Calculated properties

compound, symmetry, functional, width of the magnon spectrum calculated by linear response [meV], Weiss temperature from linear-response exchange parameters [K], magnon velocity v_m calculated by the linear-response method [km s⁻¹], expt.
AuF6V, "P2/m, monoclinic", r²SCAN linear response, 467, -68, 55.0, -
CrS, C2/c, r²SCAN linear response, 125, -221, 31.5, Curie-Weiss temperature -695 K